{"formula": "NaAuCl₄", "sg": "No. 15", "xc": "r2SCAN meta-GGA", "formation energy [eV/atom]": -1.02}
{"formula": "In₅GaP₆", "sg": "No. 156", "xc": "DFT (PBEsol)", "formation energy [eV/atom]": -0.21}